DFT results

[r2SCAN] orthorhombic AgPt₆Pd₅ (Immm, no. 71): P(E_F) = -7 %